First-principles data

Within r²SCAN+rVV10, Al1 Ga1 Mn1 Se4 in I-4, No. 82 is found to have an atomic volume of 25 Å3/atom.
Co2 Hf1 Ta1 in Cmcm, No. 63 was studied in r²SCAN, where its closest Hf–Co contact distance equals 2.66 Å and its closest Ta–Co contact distance equals 2.66 Å.
Within r²SCAN, Ba2ErRuO6 in Fm-3m (at 600 K) is found to have a heat-carrier mean free path (median) of 8.2 nm, a median speed of heat-carrying phonons of 2.8 km s⁻¹ and a median phonon scattering time for heat-carrying modes of 4.0 ps.
Ag1 Se2 Te3 Y6 in C2/m, No. 12 was studied in r²SCAN+rVV10, where its electronic DOS at the Fermi energy equals 0.40 per eV per atom.
AgCuZnAl in F-43m was studied in r²SCAN+rVV10, where its atomic volume equals 14 Å3/atom.
Within r²SCAN, Ir1 Li6 O6 Tl1 in R-3m, No. 166 is found to have an enthalpy of formation of -1.6 eV/atom.
Within r²SCAN+rVV10 shifted to the HSE06 gap, Cs2 Hf1 S3 in Cmcm, No. 63 is found to have a direct absorption onset at α = 1 μm⁻¹ of 2.94 eV, a calculated absorption threshold measured from the band-gap energy of 0.01 eV, a direct absorption onset at α = 10 μm⁻¹ of 3.08 eV, a direct absorption coefficient at 589 nm of 0.00 per μm and an ideal solar cell efficiency η (thickness L = 0.5 μm, direct absorption) of 5.3 %.
Within HSE06 with spin–orbit coupling, electrons as charge carriers in Ag2 Ba2 F2 S1 Te1 in P4mm, No. 99 is found to have a Seebeck coefficient at 300 K and a carrier concentration of 1e+18 cm⁻³ of -359 μV/K, a Seebeck coefficient at 300 K and a carrier concentration of 1e+19 cm⁻³ of -174 μV/K and a Seebeck coefficient at 300 K and a carrier concentration of 1e+20 cm⁻³ of -51 μV/K.
Within r²SCAN, Ta3VC2As2 in P3m1 (remark: metallic, and in good metals electrons carry most of the heat) is found to have a bulk modulus divided by modulus of rigidity of 1.66, a longitudinal wave velocity of 5.88 km s⁻¹, a shear-wave speed cs of 3.40 km s⁻¹, an average sound velocity of 3.78 km s⁻¹, a θD of 471 K and a κL,min of 1.2 W/mK.
Ni4 Sb1 in I4/m, No. 87 was studied in r²SCAN, where its atomic volume equals 12 Å3/atom.
Within r²SCAN, In1 Ru2 Ti1 in P4/mmm, No. 123 is found to have a mean Bader charge on ruthenium atoms of -0.97 e, a mean Bader charge on titanium atoms of 1.48 e and a mean Bader charge on indium atoms of 0.46 e.
Within r²SCAN, α-calcium zinc phosphate is found to have a conduction-band Fröhlich electron–phonon coupling constant of 2.67, an electron polaron stabilization energy of 161 meV, an electron polaron mass of 0.90 m_e, a Frohlich coupling strength for holes of 8.68 and an effective longitudinal optical phonon frequency of 58 meV.
Ga1 Ni4 Si7 in R3m, No. 160 was studied in r²SCAN, where its enthalpy of formation equals -0.4 eV/atom.
The sulfur vacancy in sulvanite-type copper niobium sulfide was studied in r²SCAN with HSE06 band edges (remark: further charges may be stable), where its emission FWHM at 300 K for electron capture in charge state +1 equals 0.32 eV.
Al2 La1 O6 Sc1 in P4/mmm, No. 123 (at 6 gigapascals) was studied in r²SCAN, where its directional harmonic mean hole mass ⟨1/mh*⟩⁻¹ equals 0.850 m_e.
Within HSE06, Ag1 Rb2 Sb1 Te4 in I-42m, No. 121 is found to have a calculated min. direct gap of 1.07 eV, a calculated band-gap energy (incl. SOC) of 0.91 eV, a density of 5.03 g/cm3 and a ΔE vs. competing phases of 43 meV atom⁻¹.
Be1 Ge1 Te4 Tl2 in I-42m, No. 121 was studied in r²SCAN+rVV10, where its energy above the convex hull equals 19 meV atom⁻¹, its E_coh equals 3.12 eV/atom, its density equals 7.04 g/cm3 and its ΔEf with SOC equals -0.245 eV/atom.
The (001) surface of U2O2Te in I4/mmm (ending in half a plane of Te over U) was studied in r²SCAN, where its work function equals 4.2 eV.
Zn2SiSe4 in I-42m was studied in r²SCAN, where its conduction-band Fröhlich electron–phonon coupling constant equals 0.546, its electron polaron stabilization energy equals 16 meV, its electron polaron mass equals 0.24 m_e, its Frohlich coupling strength for holes equals 0.966, its stabilisation energy of the hole polaron equals 28 meV and its hole-polaron mass m_pol equals 0.78 m_e.
Within HSE06 with spin–orbit coupling, electrons as charge carriers in As5 Cs3 O9 in P31m, No. 157 is found to have a Seebeck coefficient at 900 K and a carrier concentration of 1e+18 cm⁻³ of -588 μV/K, a Seebeck coefficient at 900 K and a carrier concentration of 1e+19 cm⁻³ of -391 μV/K, a Seebeck coefficient at 900 K and a carrier concentration of 1e+20 cm⁻³ of -203 μV/K and a Seebeck coefficient at 900 K and a carrier concentration of 1e+21 cm⁻³ of -64 μV/K.
Be1 Cu1 Se2 in I-42d, No. 122 (-1% axial strain in the [110] direction) was studied in PBEsol+DMFT, where its calculated band gap Eg equals 0.0 eV.
antiperovskite Mn3PdN was studied in r²SCAN, where its volume scaling exponent of the magnetic moment equals 0.66 and its bulk modulus B equals 136 GPa.
Within r²SCAN+rVV10, Cl1 Er1 S1 in Pmmn, No. 59 (temp. 300 K) is found to have a heat-carrier mean free path (median) of 37 nm, a median speed of heat-carrying phonons of 2.1 km s⁻¹ and a median phonon scattering time for heat-carrying modes of 17 ps.
Mg2 S8 V1 Y3 in R-3m, No. 166 was studied in HSE06, where its calculated min. direct gap equals 2.18 eV.
Au2 Cl1 Cs5 H1 in Cmcm, No. 63 was studied in r²SCAN+rVV10, where its atomic volume equals 39 Å3/atom.
Within PET-OMat-S+D3(BJ) (machine-learned potential), ordered BBr0.5I2.5 in Pm, No. 6 is found to have a min. optical phonon freq. at Γ (imag. as negative) of 26.02 cm-1.
Ge3 Pu1 in Pm-3m, No. 221 was studied in r²SCAN, where its enthalpy of formation equals -0.4 eV/atom.
ScNpZrO6 in P42nm was studied in r²SCAN, where its energy above the convex hull equals 55 meV atom⁻¹, its E_coh equals 7.02 eV/atom, its density equals 6.52 g/cm3 and its ΔEf with SOC equals -3.569 eV/atom.
Within r²SCAN shifted to the HSE06 gap, Cu1 Sc1 Se3 Sn1 in Cmcm, No. 63 is found to have a calculated absorption threshold measured from the band-gap energy of 0.59 eV, a direct absorption onset at α = 10 μm⁻¹ of 2.43 eV, a direct absorption coefficient at 589 nm of 3.5 per μm and an ideal solar cell efficiency η (thickness L = 0.5 μm, direct absorption) of 16.1 %.
Ca2Co3Ge5 in C2/c was studied in r²SCAN, where its atomic volume equals 16 Å3/atom.
stannite Cu2BeSnS4 was studied in r²SCAN+rVV10, where its density equals 4.39 g/cm3, its ΔE vs. competing phases equals 25 meV atom⁻¹ and its E_coh equals 4.11 eV/atom.
ordered Ga0.5Al0.5N in P4/nmm, No. 129 (applied [110]–[001] shear of +3%) was studied in PBEsol, where its E_strained − E_unstrained equals 6.283 meV atom⁻¹ and its shear stress τ equals 7.572 GPa.